Simulation summary

Ca2ZnAl6 [C2/m] was studied in r²SCAN, where its small-sphere absorption in water over the 400–700 nm range equals 9.7 μm²/μm³ and its small-sphere absorption in water over the 700–1350 nm range equals 3.5 μm²/μm³.
La2Rh4Ga3 [Cmce] was studied in r²SCAN, where its small-sphere absorption in water over the 400–700 nm range equals 14 μm²/μm³ and its small-sphere absorption in water over the 700–1350 nm range equals 4.9 μm²/μm³.
Within r²SCAN, TiFe3 [Cmcm] is found to have a small-sphere absorption in water over the 400–700 nm range of 11 μm²/μm³ and a small-sphere absorption in water over the 700–1350 nm range of 5.2 μm²/μm³.
Within r²SCAN, Y3Pt4Ga2 [C2/m] is found to have a small-sphere absorption in water over the 400–700 nm range of 20 μm²/μm³ and a small-sphere absorption in water over the 700–1350 nm range of 5.4 μm²/μm³.